DFT results

At the r2SCAN with HSE06 band edges level, the S vacancy in Ag2 Ga2 S1 Se3 (#5) (at the chemical potential limit most favorable to the defect) shows a formation energy (charge +2, Fermi level at VBM) of 0.34 eV, a formation energy (charge +1, Fermi level at VBM) of 1.80 eV, a formation energy (charge 0, Fermi level at VBM) of 1.38 eV, a formation energy (charge -1, Fermi level at VBM) of 2.82 eV and a formation energy (charge -2, Fermi level at VBM) of 4.54 eV.

At the r2SCAN with HSE06 band edges level, a Pm substitutional on Cu in wurtzstannite copper zinc germanium sulfide (at the chemical potential limit most favorable to the defect) (remark: further charges may be stable) shows a formation energy (charge +2, Fermi level at VBM) of 1.76 eV, a formation energy (charge +1, Fermi level at VBM) of 2.80 eV and a formation energy (charge 0, Fermi level at VBM) of 3.65 eV.

According to r2SCAN with HSE06 band edges, the Ga vacancy in Ba2 Ga1 In1 O5 (#74) (at the chemical potential limit most favorable to the defect) has a formation energy (charge +3, Fermi level at VBM) of 2.83 eV, a formation energy (charge +2, Fermi level at VBM) of 2.22 eV, a formation energy (charge +1, Fermi level at VBM) of 2.12 eV, a formation energy (charge 0, Fermi level at VBM) of 2.53 eV, a formation energy (charge -2, Fermi level at VBM) of 5.23 eV and a formation energy (charge -3, Fermi level at VBM) of 6.78 eV.

According to r2SCAN+rVV10 with HSE06 band edges, the Te vacancy in Ag2 Al1 Ga1 Te4 (#82) (at the chemical potential limit most favorable to the defect) has a formation energy (charge -4, Fermi level at VBM) of 7.96 eV.

At the r2SCAN with HSE06 band edges level, a Zr substitutional on Ho in Cu1 Ho1 S2 (#62) (at the chemical potential limit most favorable to the defect) (remark: further charges may be stable) shows a formation energy (charge +1, Fermi level at VBM) of -0.83 eV, a formation energy (charge 0, Fermi level at VBM) of 0.95 eV, a formation energy (charge -1, Fermi level at VBM) of 3.59 eV, a formation energy (charge -2, Fermi level at VBM) of 6.39 eV and a formation energy (charge -3, Fermi level at VBM) of 9.48 eV.

At the r2SCAN with HSE06 band edges level, a Se substitutional on S in pyrite-type CdS2 (at the chemical potential limit most favorable to the defect) (remark: further charges may be stable) shows a formation energy (charge 0, Fermi level at VBM) of 0.14 eV.

At the r2SCAN+rVV10 with HSE06 band edges level, the O vacancy in O1 Te1 Zr1 (#129) (at the chemical potential limit most favorable to the defect) (remark: further charges may be stable) shows a formation energy (charge 0, Fermi level at VBM) of 0.26 eV.

According to r2SCAN with HSE06 band edges, an O substitutional on P in As1 P1 Si1 Zn1 (#24) (at the chemical potential limit most favorable to the defect) (remark: further charges may be stable) has a formation energy (charge +1, Fermi level at VBM) of 1.14 eV and a formation energy (charge -1, Fermi level at VBM) of 3.79 eV.

According to r2SCAN with HSE06 band edges, a Co substitutional on Ca in ordered Sr0.5Ca0.5O (#141) (at the chemical potential limit most favorable to the defect) has a formation energy (charge +3, Fermi level at VBM) of -1.96 eV, a formation energy (charge +2, Fermi level at VBM) of -1.84 eV, a formation energy (charge +1, Fermi level at VBM) of -1.05 eV, a formation energy (charge 0, Fermi level at VBM) of 0.95 eV, a formation energy (charge -1, Fermi level at VBM) of 4.46 eV and a formation energy (charge -2, Fermi level at VBM) of 9.43 eV.

At the r2SCAN with HSE06 band edges level, a P substitutional on Ga in wurtzite gallium nitride (at the chemical potential limit most favorable to the defect) (remark: further charges may be stable) shows a formation energy (charge +2, Fermi level at VBM) of -2.53 eV, a formation energy (charge +1, Fermi level at VBM) of 0.56 eV and a formation energy (charge 0, Fermi level at VBM) of 3.73 eV.

According to r2SCAN with HSE06 band edges, a N substitutional on O in Cu2 La2 O2 S1 Te1 (#99) (at the chemical potential limit most favorable to the defect) has a formation energy (charge 0, Fermi level at VBM) of 2.66 eV and a formation energy (charge -1, Fermi level at VBM) of 2.69 eV.

At the r2SCAN+rVV10 with HSE06 band edges level, the Sn vacancy in As4 Be1 Cd1 Sn2 (#82) (Wyckoff position 2b at (0, 0, 0.5), most favourable chemical potential limit for the defect) (remark: further charges may be stable) shows a formation energy (charge +2, Fermi level at VBM) of 2.10 eV, a formation energy (charge +1, Fermi level at VBM) of 2.04 eV, a formation energy (charge 0, Fermi level at VBM) of 1.55 eV, a formation energy (charge -1, Fermi level at VBM) of 2.79 eV and a formation energy (charge -3, Fermi level at VBM) of 4.96 eV.

According to r2SCAN+rVV10 with HSE06 band edges, N on S's site in HfSnS3 (Pnma) (site 4c at 0.01 0.25 0.89, in the growth that favours it most) has a formation energy (charge 0, Fermi level at VBM) of 1.53 eV and a formation energy (charge -1, Fermi level at VBM) of 1.55 eV.

According to r2SCAN with HSE06 band edges, a Hf interstitial in Hf3 N2 O3 (#63) (at the chemical potential limit most favorable to the defect) (remark: further charges may be stable) has a formation energy (charge +4, Fermi level at VBM) of -7.40 eV, a formation energy (charge +3, Fermi level at VBM) of -4.66 eV, a formation energy (charge +2, Fermi level at VBM) of -1.73 eV, a formation energy (charge +1, Fermi level at VBM) of 1.34 eV and a formation energy (charge 0, Fermi level at VBM) of 4.68 eV.

At the r2SCAN+rVV10 with HSE06 band edges level, O on P's site in Na4HgP2 (R-3m) (in the growth that favours it most) (remark: further charges may be stable) shows a formation energy (charge +1, Fermi level at VBM) of 1.85 eV, a formation energy (charge 0, Fermi level at VBM) of 2.89 eV and a formation energy (charge -1, Fermi level at VBM) of 3.86 eV.

At the r2SCAN+rVV10 with HSE06 band edges level, a Ca substitutional on B in hexagonal boron nitride (at the chemical potential limit most favorable to the defect) shows a formation energy (charge +1, Fermi level at VBM) of 4.06 eV, a formation energy (charge 0, Fermi level at VBM) of 5.52 eV and a formation energy (charge -1, Fermi level at VBM) of 8.02 eV.

At the r2SCAN with HSE06 band edges level, a Pb substitutional on Bi in Bi1 O8 P2 Y1 (#119) (at the chemical potential limit most favorable to the defect) shows a formation energy (charge 0, Fermi level at VBM) of 1.49 eV and a formation energy (charge -1, Fermi level at VBM) of 2.97 eV.

According to r2SCAN+rVV10 with HSE06 band edges, F on Te's site in Cu3Ga3Te4Se2 (C2) (site 4c at 0.08 0.75 0.09, in the growth that favours it most) has a formation energy (charge +1, Fermi level at VBM) of 1.41 eV and a formation energy (charge -1, Fermi level at VBM) of 2.59 eV.

At the r2SCAN with HSE06 band edges level, interstitial S in YIn3S6 (P21/m) (in the growth that favours it most) shows a formation energy (charge +2, Fermi level at VBM) of -0.28 eV, a formation energy (charge +1, Fermi level at VBM) of 0.73 eV, a formation energy (charge 0, Fermi level at VBM) of 1.44 eV and a formation energy (charge -2, Fermi level at VBM) of 5.57 eV.

At the r2SCAN with HSE06 band edges level, a N substitutional on O in SrGa2O4 (strontium gallate) (#14) (Wyckoff position 4e (0.45, 0.14, 0.47), at the chemical potential limit most favorable to the defect) shows a formation energy (charge +3, Fermi level at VBM) of -1.54 eV, a formation energy (charge +2, Fermi level at VBM) of -1.10 eV, a formation energy (charge 0, Fermi level at VBM) of 2.20 eV and a formation energy (charge -1, Fermi level at VBM) of 5.18 eV.

According to r2SCAN with HSE06 band edges, S on F's site in SrCaF4 (R-3m) (site 6c at 0 0 0.13, in the growth that favours it most) (remark: further charges may be stable) has a formation energy (charge +3, Fermi level at VBM) of -5.55 eV, a formation energy (charge +2, Fermi level at VBM) of -3.51 eV, a formation energy (charge 0, Fermi level at VBM) of 3.04 eV and a formation energy (charge -1, Fermi level at VBM) of 7.89 eV.

According to r2SCAN with HSE06 band edges, interstitial H in Ba3ZnON2 (P4/mmm) (in the growth that favours it most) has a formation energy (charge -1, Fermi level at VBM) of 2.10 eV.

According to r2SCAN with HSE06 band edges, the Cs vacancy in CsCa(N3)3·H2O (#2) (assuming phase equilibrium with the bulk decomposition products) (remark: further charges may be stable) has a formation energy (charge 0, Fermi level at VBM) of 3.35 eV and a formation energy (charge -1, Fermi level at VBM) of 4.91 eV.

According to r2SCAN with HSE06 band edges, a F substitutional on O in La1 O9 Ta3 (#12) (4i site at (0.32, 0, 0.0), under the growth conditions most favorable for the defect) has a formation energy (charge +1, Fermi level at VBM) of -3.63 eV and a formation energy (charge 0, Fermi level at VBM) of 0.16 eV.

According to r2SCAN+rVV10 with HSE06 band edges, a Sb substitutional on Se in Bi1 In2 Se4 (#126) (at the chemical potential limit most favorable to the defect) has a formation energy (charge +3, Fermi level at VBM) of 0.00 eV, a formation energy (charge +2, Fermi level at VBM) of 0.36 eV, a formation energy (charge +1, Fermi level at VBM) of 0.74 eV, a formation energy (charge 0, Fermi level at VBM) of 1.15 eV and a formation energy (charge -1, Fermi level at VBM) of 1.93 eV.

According to r2SCAN with HSE06 band edges, a P substitutional on Si in Ba1 O7 Si2 Zn2 (#63) (at the chemical potential limit most favorable to the defect) has a formation energy (charge +1, Fermi level at VBM) of -2.72 eV and a formation energy (charge -1, Fermi level at VBM) of 7.05 eV.

According to r2SCAN with HSE06 band edges, a S interstitial in ordered ZnSe0.5S0.5 (#115) (at the chemical potential limit most favorable to the defect) has a formation energy (charge +2, Fermi level at VBM) of 1.81 eV, a formation energy (charge +1, Fermi level at VBM) of 1.66 eV, a formation energy (charge 0, Fermi level at VBM) of 2.18 eV, a formation energy (charge -1, Fermi level at VBM) of 5.42 eV and a formation energy (charge -2, Fermi level at VBM) of 7.55 eV.

At the r2SCAN with HSE06 band edges level, S on O's site in Sc2(SeO3)3 (P63/m) (site 12i at 0.17 0.75 0.58, in the growth that favours it most) (remark: further charges may be stable) shows a formation energy (charge +1, Fermi level at VBM) of 2.37 eV, a formation energy (charge 0, Fermi level at VBM) of 3.74 eV, a formation energy (charge -1, Fermi level at VBM) of 8.61 eV and a formation energy (charge -2, Fermi level at VBM) of 12.16 eV.

At the r2SCAN+rVV10 with HSE06 band edges level, the Cd vacancy in ordered Hg0.25Cd0.75Te (#115) (defect at 2f (0.5, 0.5, 0.25), synthesis conditions under which it forms most readily) shows a formation energy (charge -2, Fermi level at VBM) of 2.14 eV.

At the r2SCAN with HSE06 band edges level, Sn on the Sr site in O6 Sn1 Sr1 Te1 (#149) (at the chemical potential limit most favorable to the defect) (remark: further charges may be stable) shows a formation energy (charge +2, Fermi level at VBM) of -2.00 eV and a formation energy (charge 0, Fermi level at VBM) of 2.34 eV.

At the r2SCAN with HSE06 band edges level, interstitial H in Zn2AlO2N (Cmc21) (in the growth that favours it most) shows a formation energy (charge +1, Fermi level at VBM) of -0.98 eV, a formation energy (charge 0, Fermi level at VBM) of 2.29 eV and a formation energy (charge -1, Fermi level at VBM) of 5.61 eV.

At the r2SCAN+rVV10 with HSE06 band edges level, Al on the In site in Al1 Cu2 In1 Te4 (#121) (at the chemical potential limit most favorable to the defect) shows a formation energy (charge 0, Fermi level at VBM) of 0.07 eV.